Computed values

| compound | space group | system | method | remark | result |
|---|---|---|---|---|---|
| hexagonal PdSrP | P63/mmc, hexagonal | - | HSE03+SOC | - | electronic DOS in a window of about ±0.2 eV centered on the Fermi energy 0.384 states/eV per atom |
| orthorhombic In4NAs3 | Pmm2, orthorhombic | cell parameters taken from In4NP3 | DFT-r2SCAN | - | electronic DOS in a window of about ±0.2 eV centered on the Fermi energy 0.028 states/eV per atom |
| tetragonal AuNi2W | P4/mmm, tetragonal | - | r2SCAN+rVV10 | - | electronic DOS in a window of about ±0.2 eV centered on the Fermi energy 0.571 states/eV per atom; average Fermi velocity 4.530 10⁵ m/s; orientationally averaged unscreened plasma frequency 5.956 eV; ωp (basal plane) 6.212 eV; intraband plasma energy for polarisation parallel to the c axis 5.407 eV; (ρλ)_avg over directions 8.486 10⁻¹⁶ Ω m² |
| tetragonal ScSbS | P4/nmm, tetragonal | uniaxial strain ∥ [001]: +4.5% | HSE12 | - | electronic DOS in a window of about ±0.2 eV centered on the Fermi energy 0.070 states/eV per atom |
| tetragonal Al4PdGd2Si2 | I4/mmm, tetragonal | - | DFT-r2SCAN | - | electronic DOS in a window of about ±0.2 eV centered on the Fermi energy 0.341 states/eV per atom; spin polarisation in the vicinity of the Fermi level -8.85 %; largest on-site spin moment 6.845 μB |
| orthorhombic Ga2Mg5Ca | Immm, orthorhombic | - | DFT-PBEsol | - | electronic DOS in a window of about ±0.2 eV centered on the Fermi energy 0.367 states/eV per atom |
| TaNb2Mo3 | Pmma | (100) surface, 9.1 Å film | HSE12s+SOC | doubtful | electronic DOS in a window of about ±0.2 eV centered on the Fermi energy 0.688 states/eV per atom |
| tetragonal AgMg2BaSi | I4mm, tetragonal | - | DFT (LDA) | - | electronic DOS in a window of about ±0.2 eV centered on the Fermi energy 0.435 states/eV per atom |
| cubic AlMnRuZr | F-43m, cubic | uniaxial strain ∥ [001]: -0.8% | DFT (LDA) | - | electronic DOS in a window of about ±0.2 eV centered on the Fermi energy 1.086 states/eV per atom; average Fermi velocity 1.888 10⁵ m/s; spin polarisation in the vicinity of the Fermi level -82.38 %; largest on-site spin moment 1.694 μB; strain energy 0.594 meV per atom; stress along the uniaxial loading direction (positive for tension) -1.599 GPa |
| hexagonal Nb3V3Ge2Si | P-62m, hexagonal | - | DFT-r2SCAN | - | electronic DOS in a window of about ±0.2 eV centered on the Fermi energy 0.254 states/eV per atom; spin polarisation in the vicinity of the Fermi level -10.09 %; largest on-site spin moment 1.421 μB |
| Sc3Rh2Pt | P4/mmm | - | WC | doubtful | electronic DOS in a window of about ±0.2 eV centered on the Fermi energy 0.473 states/eV per atom |
| hexagonal AgCo7 | P-6m2, hexagonal | uniaxial strain ∥ [11-20]: -1.2% | DFT-PBEsol | - | electronic DOS in a window of about ±0.2 eV centered on the Fermi energy 0.749 states/eV per atom; spin polarisation in the vicinity of the Fermi level -58.78 %; largest on-site spin moment 1.630 μB; strain energy 1.243 meV per atom; stress along the uniaxial loading direction (positive for tension) -3.050 GPa |
| Ta2NbVC3 | Cm | on the lattice of Ta2HfVC3 | DFT-r2SCAN | - | electronic DOS in a window of about ±0.2 eV centered on the Fermi energy 0.436 states/eV per atom |
| tetragonal ZnFr2F5 | P4/mmm, tetragonal | uniaxial strain ∥ [110]: -2% | DFT-PBEsol | doubtful: the average over energy may be far from the value at the Fermi level itself, and can even change the other way | electronic DOS in a window of about ±0.2 eV centered on the Fermi energy 0.888 states/eV per atom |
| tetragonal Cu2La2GeSi | P4mm, tetragonal | - | DFT-r2SCAN | - | electronic DOS in a window of about ±0.2 eV centered on the Fermi energy 0.451 states/eV per atom; orientationally averaged unscreened plasma frequency 2.264 eV; ωp (basal plane) 2.646 eV; intraband plasma energy for polarisation parallel to the c axis 1.174 eV; (ρλ)_avg over directions 39.44 10⁻¹⁶ Ω m²; basal-plane ρλ 31.06 10⁻¹⁶ Ω m² |
| Co3Al2Ge2 | Immm | +0.5% biaxial strain in the (100) plane | SOGGA | - | electronic DOS in a window of about ±0.2 eV centered on the Fermi energy 0.471 states/eV per atom |
| TiZrCN | R3m | -1.6% uniaxial strain along [1-100] | DFT-HSE06 | - | electronic DOS in a window of about ±0.2 eV centered on the Fermi energy 0.241 states/eV per atom; average Fermi velocity 8.165 10⁵ m/s |
| tetragonal ZnO2 | P42/mnm, tetragonal | - | DFT (LDA) | - | electronic DOS in a window of about ±0.2 eV centered on the Fermi energy 0.930 states/eV per atom |
| tetragonal PtRh2Ti3 | P4/mmm, tetragonal | cell parameters taken from Sc3Rh2Pt | SOGGA11 | - | electronic DOS in a window of about ±0.2 eV centered on the Fermi energy 1.687 states/eV per atom |
| tetragonal AgSr5 | P4/mmm, tetragonal | - | TM | - | electronic DOS in a window of about ±0.2 eV centered on the Fermi energy 1.180 states/eV per atom |
| tetragonal TaFeBa2O6 | P4/mmm, tetragonal | +1.6% (001) biaxial strain, out-of-plane dimension fixed | DFT-PBEsol | not the ground state | electronic DOS in a window of about ±0.2 eV centered on the Fermi energy 0.248 states/eV per atom; spin polarisation in the vicinity of the Fermi level -50.49 %; largest on-site spin moment 3.455 μB; strain energy 7.851 meV per atom; direction-averaged in-plane stress σip (positive for tension) 6.038 GPa |
| orthorhombic ZrTe3Se | Ama2, orthorhombic | - | mTASK | - | electronic DOS in a window of about ±0.2 eV centered on the Fermi energy 0.089 states/eV per atom |
| Ag | Fm-3m | +1.5% biaxial strain in the (111) plane, other dimensions held | DFT (LDA) | - | electronic DOS in a window of about ±0.2 eV centered on the Fermi energy 0.261 states/eV per atom; average Fermi velocity 14.32 10⁵ m/s; strain energy 6.625 meV per atom; direction-averaged in-plane stress σip (positive for tension) 4.150 GPa |
| monoclinic Ti2NiS4 | C2/m, monoclinic | under 2 GPa | DFT-PBEsol | - | electronic DOS in a window of about ±0.2 eV centered on the Fermi energy 0.321 states/eV per atom |